First-principles data

Formula & Space group & Functional & Result \\
\hline
Cl31Dy15I16Mg2 & P1 & optB86b-vdW & unit cell volume (Z = 1) 2153 Å³ \\
HgGeS & Pmn21 & DFT (r2SCAN) & unit cell volume 153.2 Å³; number of formula units Z 2; volume per atom 25.54 Å³ \\
NiAs-type PtSb & - & DFT (PBE) & unit cell volume (Z = 2) 85.60 Å³ \\
Ag2GaInSeTe3 & P1 & DFT (LDA) & cell volume 235.2 Å³; number of atoms in the cell 8 \\
tantala (Ta2O5) & Pmmn & DFT (PBEsol) & unit cell volume (14 atoms) 193.5 Å³; volume per atom 13.82 Å³ \\
Co7Ge6Sc4 & Im-3m & DFT (r2SCAN) & volume of the unit cell (Z = 2) 471.7 Å³ \\
Cd3MgS6Zn2 & P3m1 & DFT (r2SCAN) & volume of the unit cell 275.5 Å³; number of atoms in the cell 12; volume per atom 22.96 Å³ \\
cubic double perovskite Ba2O6ScTa & - & DFT (r2SCAN) & unit-cell volume (40 atoms) 561.2 Å³ \\